Simulation summary

rhombohedral Cd1 S7 Zn6 in R3m, No. 160 was studied in DFT (PBEsol), where its ε_s equals 9.2.